Computed values

crystal & symmetry & functional & correction by AFQMC to the cohesive energy [eV per atom] \\
\hline
Zn$_{2}$OSe & I-42d & AFQMC on cohesion (against r2SCAN) & 0.01 \\
orthorhombic SiSe2 & Ibam & AFQMC on cohesion (against r2SCAN+rVV10) & -0.06 \\